With HSE06, we obtain for fluorine hopping between interstitial positions in β-Ga₂O₃ (singly negative) (remark: this method missed its lab check) a migration barrier (along [0 1 0]) of 0.54 eV.